First-principles data

AlZn2NO2 (Cmc21, #36) by GGA-PBEsol → volume of the conventional unit cell (24 atoms) 271.3 Å³
Na2TiCrS4 (P2/m) by MACE-MPA-0 (machine-learned potential) → volume of the conventional unit cell 147.0 Å³, number of atoms in the cell 8, volume per atom 18.37 Å³
C3H7N5O6 (P-1, #2) by r²SCAN+rVV10 → volume of the conventional unit cell (42 atoms) 376.3 Å³
Zr2N2Po (P21/m, #11) by r²SCAN+rVV10 → volume of the conventional unit cell 188.9 Å³, number of atoms in the cell 10
intermetallic MoCo (R-3m, #166) by RPBE (remark: not the ground state) → volume of the conventional unit cell (hexagonal axes, Z = 3) 81.87 Å³
molybdenum zinc nitride Mo2ZnN (P63/mmc, #194) by GGA-PBEsol → volume of the conventional unit cell (Z = 2) 98.80 Å³, volume per atom 12.35 Å³
TiNa2FCl4 (P4/mmm, #123) by GGA-PBEsol → volume of the conventional unit cell 179.9 Å³, number of formula units Z 1
L21 InPt2Sc by r²SCAN → volume of the conventional unit cell 281.8 Å³, number of atoms in the cell 16, volume per atom 17.61 Å³
NiPdSi (P4/nmm) by r²SCAN → volume of the conventional unit cell 82.38 Å³, number of atoms in the cell 6
zircon-type CrPrO4 by HSE → volume of the conventional unit cell 349.7 Å³, number of atoms in the cell 24, volume per atom 14.57 Å³
CrMoAs2P2 (Cm, #8) by HSEsol → volume of the conventional unit cell 169.3 Å³, number of atoms in the cell 12, volume per atom 14.11 Å³
manganite (MnO2H) by r²SCAN+U → volume of the conventional unit cell 134.1 Å³, number of formula units Z 4, volume per atom 8.380 Å³
Sc4SN3 (Pm-3m, #221) by PET-OMAD-S (machine-learned potential) → volume of the conventional unit cell (Z = 1) 100.7 Å³, volume per atom 12.59 Å³
rubidium lanthanum oxide RbLaO2 (R-3m, #166) by PBE+D3 → volume of the conventional unit cell (hexagonal axes, 12 atoms) 237.1 Å³
intermetallic HgPb (R-3m, #166) by GGA-PBE → volume of the conventional unit cell (hexagonal axes) 173.3 Å³, number of formula units Z 3
β-NaFeO2-type MgSiN2 by r²SCAN → volume of the conventional unit cell 169.6 Å³, number of atoms in the cell 16
ordered Cd0.25Zn0.75Se (Amm2, #38) by AM05 → volume of the conventional unit cell (16 atoms) 405.4 Å³
ScAlN2 (I-42d) by GGA-PBEsol → volume of the conventional unit cell 196.2 Å³, number of formula units Z 4
Ba2SrP2O6 (C2/m) by GGA-PBEsol → volume of the conventional unit cell 341.3 Å³, number of formula units Z 2
ZrGe2N4 (P21/m, #11) by r²SCAN → volume of the conventional unit cell (Z = 6) 546.0 Å³
intermetallic LiTmTa5 (P4/nmm, #129) by r²SCAN → volume of the conventional unit cell (Z = 6) 841.3 Å³
vanadium nitride VN (P63/mmc, #194) by PET-OMat-S (machine-learned potential) → volume of the conventional unit cell (Z = 2) 34.34 Å³
C2H4P4 (Cc) by r²SCAN+D3(BJ) → volume of the conventional unit cell (40 atoms) 648.3 Å³, volume per atom 16.21 Å³
TeCl2 (P42/mnm, #136) by LDA → volume of the conventional unit cell (6 atoms) 204.8 Å³
Sc4PAsSb2 (P2/m, #10) by HSE → volume of the conventional unit cell 177.8 Å³, number of formula units Z 1, volume per atom 22.22 Å³
BeS (P-3m1) by MACE-MPA-0+D3(BJ) (machine-learned potential) → volume of the conventional unit cell (Z = 2) 60.10 Å³
Ni5InAs (P4/mmm) by rMS-RPBEl → volume of the conventional unit cell 90.03 Å³, number of atoms in the cell 7
AgCu4Al2 (I4/mmm) by r²SCAN → volume of the conventional unit cell 182.6 Å³, number of atoms in the cell 14
lutetium hafnium oxide Lu2Hf2O7 (C2/m, #12) by MACE-MPA-0 (machine-learned potential) → volume of the conventional unit cell 347.9 Å³, number of formula units Z 2
Pb2TiZrO6 (P4mm) by GGA-PBEsol → volume of the conventional unit cell 134.1 Å³, number of formula units Z 1
intermetallic Ba2Rh (P-3m1, #164) by HISS+SOC → volume of the conventional unit cell (Z = 1) 134.3 Å³, volume per atom 44.78 Å³
nickel cobalt selenide NiCoSe2 (P-4m2, #115) by r²SCAN → volume of the conventional unit cell 80.72 Å³, number of formula units Z 1